Calculated properties

We ran r2SCAN+U and HSE06 on trigonal FeAlTeO₆ in #163 and found that its ω_LO,max is 793 cm-1.

We ran r2SCAN+U and HSE06 on orthorhombic Sr₄CrTaO₈ in #65 and found that its ω_LO,max is 769 cm-1.

We ran r2SCAN and HSE06 on orthorhombic Cu₂OCl₂ in #70 and found that its ω_LO,max is 585 cm-1.

We ran r2SCAN and r2SCAN+rVV10 on tetragonal Tl₂HgSnSe₄ in #121 and found that its ω_LO,max is 248 cm-1.

When monoclinic Ca₂ScSbO₆ in #14 is calculated with DFT-r2SCAN, the ω_LO,max is 752 cm-1.

We ran DFT-r2SCAN on monoclinic Bi₂Pd(SeO₃)₄ in #14 and found that its ω_LO,max is 834 cm-1.

When beta-titanium tribromide is calculated with r2SCAN+U+rVV10 and HSE06, the ω_LO,max is 316 cm-1.

When monoclinic AgInTeS in #9 is calculated with r2SCAN and r2SCAN+rVV10, the ω_LO,max is 325 cm-1.

When monoclinic YAlSe₃ in #6 is calculated with r2SCAN and r2SCAN+rVV10, the ω_LO,max is 426 cm-1.

We ran DFT-r2SCAN on rhombohedral Y(HCO₂)₃ (yttrium formate) in #160 and found that its ω_LO,max is 3068 cm-1.

We ran r2SCAN and HSE06 on antipovite (Cu₅O₂(PO₄)₂) and found that its ω_LO,max is 1197 cm-1.

We ran DFT-r2SCAN on rhombohedral YAlO₃ (yttrium orthoaluminate) in #167 and found that its ω_LO,max is 790 cm-1.

When monoclinic TcO₃F (pertechnetyl fluoride) in #14 is calculated with r2SCAN and r2SCAN+rVV10, the ω_LO,max is 1028 cm-1.

We ran DFT-r2SCAN on tetragonal YInV₂O₈ in #119 and found that its ω_LO,max is 967 cm-1.

When La4MnOSe6 in P63mc is calculated with r2SCAN and HSE06, the ω_LO,max is 369 cm-1.

We ran r2SCAN+U and HSE06 on rhombohedral NiRuF₆ in #148 and found that its ω_LO,max is 682 cm-1.

When orthorhombic MnFe(PO₄)₂ in #26 is calculated with r2SCAN+U and HSE06, the ω_LO,max is 1227 cm-1.

We ran DFT-r2SCAN on MgAl2TeO6 in C2/c and found that its ω_LO,max is 964 cm-1.

When monoclinic MnSb₂F₈ in #12 is calculated with r2SCAN+U+rVV10 and HSE06, the ω_LO,max is 596 cm-1.

When Ba2HfSe2S2 in I4/mmm is calculated with r2SCAN and r2SCAN+rVV10, the ω_LO,max is 413 cm-1.

When Sb2S3 in R-3m is calculated with r2SCAN and r2SCAN+rVV10, the ω_LO,max is 275 cm-1.

When monoclinic InSbSe in #6 is calculated with r2SCAN and r2SCAN+rVV10, the ω_LO,max is 221 cm-1.

When tetragonal Ag₂InBSe₄ in #82 is calculated with DFT-r2SCAN, the ω_LO,max is 543 cm-1.

We ran DFT-r2SCAN on tetragonal AgBiMo₄O₁₄ in #79 (remark: has imaginary modes) and found that its ω_LO,max is 988 cm-1.